Calculated properties

compound & symmetry & theory & result \\
\hline
Fe3PdPtNi & P3m1, No. 156 & LDA & conventional cell volume 73.37 Å³; number of formula units Z 1 \\
Cd4SSeTe2 & P3m1, No. 156 & Stillinger-Weber (force field) & conventional cell volume 239.4 Å³; number of atoms in the cell 8 \\
Hf7Ge(CN2)16 & C2, No. 5 & r2SCANh & conventional cell volume (Z = 2) 1751 Å³ \\
Rb3BiSe4 & I-43m, No. 217 & PET-OMAD-S (machine-learned potential) & conventional cell volume (16 atoms) 561.2 Å³ \\
MgAlInTe4 & Ama2, No. 40 & r²SCAN & conventional cell volume (Z = 4) 963.1 Å³ \\
Y3In & P4/mmm, No. 123 & LDA & conventional cell volume (4 atoms) 109.7 Å³ \\
ordered Ba0.5Ca0.5F2 & I4_1/amd, No. 141 & PET-MAD-S 1.6 (machine-learned potential) & conventional cell volume (24 atoms) 395.5 Å³; volume per atom 16.48 Å³ \\
NaReCl6 & C2/m & r2SCAN+rVV10 & conventional cell volume (Z = 2) 398.6 Å³ \\